Crystal; Space group; Method; G [GPa]; Young's modulus of elasticity [GPa]
La2Rh3Cu; R-3m; r2SCAN; 33; 92